1. Ti₂CN (No. 160): r2SCAN unit cell volume (hexagonal axes) 149.6 Å³, number of formula units Z 3
2. IrWNb₂O₈ (No. 44): PBEsol unit cell volume (24 atoms) 271.2 Å³, volume per atom 11.30 Å³